Simulation summary

- La2Pd5P2 (P4/mmm): r2SCAN E_above_hull 97 meV/atom, cohesive energy (E_coh) 4.87 eV atom⁻¹, density of states at the Fermi level 0.23 per eV per atom, unenhanced Sommerfeld coefficient γ 4.77 mJ/(mol K²), mass per unit volume 8.86 g/cm3
- HgSnBi2 (R-3m): r2SCAN+rVV10 E_above_hull 100 meV/atom, cohesive energy (E_coh) 2.23 eV atom⁻¹, density of states at the Fermi level 0.55 per eV per atom, unenhanced Sommerfeld coefficient γ 5.16 mJ/(mol K²), mass per unit volume 10.31 g/cm3, formation energy with SOC 0.062 eV atom⁻¹
- Ca3Zn2In2 (Cmmm): r2SCAN E_above_hull 37 meV/atom, cohesive energy (E_coh) 2.43 eV atom⁻¹, density of states at the Fermi level 0.47 per eV per atom, unenhanced Sommerfeld coefficient γ 7.70 mJ/(mol K²), mass per unit volume 4.48 g/cm3
- RhSbO4 (I41md): r2SCAN, harmonic, at constant volume isochoric heat capacity at 298 K from r2SCAN harmonic lattice dynamics 106.8 J/(mol K)